When Li₂CuAgO₄ [Pmm2] is calculated with DFT-r2SCAN, the cell volume (Z = 1) is 90.11 Å³ and the volume per atom is 11.26 Å³. We ran r²SCAN+rVV10 on GeIr₂Se₃ [P2₁] and found that its cell volume is 213.1 Å³, its number of atoms in the cell is 12 and its volume per atom is 17.76 Å³. When CsPbPuS₃ [P2₁/m] is calculated with r²SCAN+rVV10, the cell volume is 368.3 Å³, the number of formula units Z is 2 and the volume per atom is 30.69 Å³. When CuSe [P63mc] is calculated with PET-OMAD-S (machine-learned potential), the cell volume is 78.61 Å³ and the number of formula units Z is 2. We ran DFT-PBEsol on beta-strontium carbodiimide and found that its cell volume (hexagonal axes, Z = 3) is 203.2 Å³. We ran PET-OMAD-S (machine-learned potential) on TaWNbP₃ [Cm] and found that its cell volume (12 atoms) is 180.2 Å³. We ran rVV10 on Pd6TeSe7 [Cm] and found that its cell volume is 592.6 Å³ and its number of atoms in the cell is 28. We ran DFT-HSE06 on Rb2In2As2O [C2/m] and found that its cell volume (14 atoms) is 392.3 Å³. We ran DFT-r2SCAN on Hf₂CoCu [Fm3̄m] and found that its cell volume (16 atoms) is 261.4 Å³. We ran r²SCAN+rVV10 on TaGe [F4̄3m] and found that its cell volume (8 atoms) is 196.1 Å³. When V₃Mo₂Rh [P4/mmm] is calculated with PET-OMAD-S (machine-learned potential), the cell volume (6 atoms) is 82.70 Å³. We ran DFT-HSE06 on Ga3AlBi4 [P-43m] and found that its cell volume is 256.8 Å³ and its number of atoms in the cell is 8. We ran DFT-r2SCAN on BaCu₂O₂ [I4̄2d] and found that its cell volume (20 atoms) is 394.0 Å³ and its volume per atom is 19.70 Å³. We ran DFT (LDA) on Si3H [P-3m1] and found that its cell volume (8 atoms) is 137.8 Å³. We ran rev-vdW-DF2 on ZrPtSSe3 [P3m1] and found that its cell volume is 138.4 Å³, its number of atoms in the cell is 6 and its volume per atom is 23.07 Å³. We ran DFT-PBEsol on zinc-blende ZnS [F-43m] and found that its cell volume is 153.6 Å³ and its number of atoms in the cell is 8. When Hg₃BeTe₄ [P4̄3m] is calculated with r²SCAN+rVV10, the cell volume (Z = 1) is 249.5 Å³ and the volume per atom is 31.19 Å³. When RuAu₃Al₄ [P4/mmm] is calculated with DFT-HSE06, the cell volume (Z = 1) is 121.6 Å³. When InGa₂BP₄ [R3m] is calculated with DFT-PBEsol, the cell volume (hexagonal axes, 24 atoms) is 459.7 Å³. We ran r²SCAN+D3(BJ) on SiP (silicon monophosphide) [R3m] and found that its cell volume (hexagonal axes, Z = 6) is 243.0 Å³. When Ca₂CuO₃ (dicalcium cuprate) [Immm] is calculated with r²SCAN+U, the cell volume is 149.2 Å³ and the number of formula units Z is 2. When AlHBrI [P3̄m1] is calculated with HSE06+D3(BJ), the cell volume (8 atoms) is 152.7 Å³ and the volume per atom is 19.08 Å³. We ran PET-MAD-S 1.6 (machine-learned potential) on L12 titanium trialuminide and found that its cell volume is 62.04 Å³ and its number of atoms in the cell is 4. We ran optB86b-vdW on SnSe2 [P-3c1] and found that its cell volume is 1167 Å³ and its number of formula units Z is 14. When BaLaTi4As4O2 [P4/mmm] is calculated with DFT-r2SCAN, the cell volume (Z = 1) is 227.9 Å³. We ran DFT-HSE06 on HfCr₃C₂N₂ [C2/m] and found that its cell volume is 145.5 Å³ and its number of atoms in the cell is 16. We ran HSE06+D3 on H₆Si₂C₂O₃ [P321] and found that its cell volume is 163.0 Å³ and its number of formula units Z is 1. When ZrW₂S₆ [C2/m] is calculated with optB88-vdW, the cell volume (Z = 2) is 358.8 Å³. When Ca₂IrB₁₀ [Pbam] is calculated with DFT-r2SCAN, the cell volume (26 atoms) is 273.0 Å³ and the volume per atom is 10.50 Å³. We ran r²SCAN+rVV10 on SbAsTe₃ [C2/m] and found that its cell volume (Z = 4) is 621.4 Å³ and its volume per atom is 31.07 Å³. We ran DFT-PBEsol on MnMoPtNi [Pmmm] (remark: doubtful) and found that its cell volume is 51.60 Å³ and its number of formula units Z is 1. We ran DFT-r2SCAN on AgScO₂ [P6₃/mmc] and found that its cell volume (Z = 2) is 111.0 Å³.